First-principles data

Ti3ZrNb2GeSi2 in Amm2 by r²SCAN -> ρ 6.121 g/cm3, average nearest-neighbor distance ⟨dNN⟩ 2.611 Å, a 3.611 Å, b-axis lattice constant 11.99 Å, unit-cell edge length c 6.884 Å, mean distance between the zirconium site and the 11 closest atoms 2.924 Å
RhCu12Ga3 in Pmm2 by r²SCAN -> ρ 9.21 g/cm3, decomposition energy (negative if stable) 29 meV/atom, E_coh 3.91 eV/atom, DOS at the Fermi level 0.28 per eV per atom
amorphous Ge24Te40Se36 by r²SCAN+rVV10 (remark: a learned potential made the glass) -> mass density 4.86 g/cm3
CsBaSiTe3 in C2/m by r²SCAN -> ρ 4.09 g/cm3, decomposition energy (negative if stable) 12 meV/atom, E_coh 3.52 eV/atom
LaCa4Mg in P4/mmm by r²SCAN -> ρ 2.322 g/cm3, average nearest-neighbor distance ⟨dNN⟩ 3.619 Å, a 3.808 Å, unit-cell edge length c 15.96 Å, mean distance between the lanthanum site and the 12 closest atoms 3.899 Å
MnCd15Sn16As24P8 in P1 by r²SCAN+rVV10 -> ρ 5.44 g/cm3, decomposition energy (negative if stable) 11 meV/atom, E_coh 3.00 eV/atom, DOS at the Fermi level 0.00 per eV per atom
AlSbO3 in R-3 by r²SCAN+rVV10 -> ρ 4.70 g/cm3, decomposition energy (negative if stable) 1 meV/atom, E_coh 5.43 eV/atom
Fe5Al2Si in I4/mmm by r²SCAN -> ρ 6.32 g/cm3
Li3NiFe4O8 in C2/m by r²SCAN+U -> ρ 4.87 g/cm3, decomposition energy (negative if stable) 38 meV/atom
CsRuClO6 in P-1 by r²SCAN -> ρ 3.52 g/cm3, decomposition energy (negative if stable) 52 meV/atom, E_coh 3.67 eV/atom, DOS at the Fermi level 0.30 per eV per atom
amorphous Fe76B12Ge12 by r²SCAN (remark: a learned potential made the glass) -> mass density 7.537 g/cm3, mean coordination 12.135, average bond distance 2.532 Å, energy of formation 0.051 eV/atom
PdAuAl2 in Pmn2_1 by r²SCAN -> ρ 9.154 g/cm3, average nearest-neighbor distance ⟨dNN⟩ 2.537 Å, mean nearest-neighbour (NN) distance of gold for a coordination number of 10 2.776 Å, mean nearest-neighbour (NN) distance of palladium for a coordination number of 10 2.767 Å
amorphous hafnium scandium oxide (Sc/(Hf+Sc) = 0.45) by r²SCAN+rVV10 (remark: a learned potential made the glass) -> mass density 7.29 g/cm3
Nb2MoTc2 in P4mm by r²SCAN -> ρ 9.95 g/cm3, decomposition energy (negative if stable) 31 meV/atom, E_coh 6.51 eV/atom, DOS at the Fermi level 0.31 per eV per atom
Ta2Ir5Si in Pbam by r²SCAN -> ρ 19.02 g/cm3, decomposition energy (negative if stable) 146 meV/atom, E_coh 7.66 eV/atom, DOS at the Fermi level 0.58 per eV per atom
amorphous Hf59La36Mg5 oxide by r²SCAN+rVV10 (remark: a learned potential made the glass) -> mass density 7.912 g/cm3, E 113.026 GPa, average cation CN 6.412, average bond distance 2.248 Å, energy of formation -3.726 eV/atom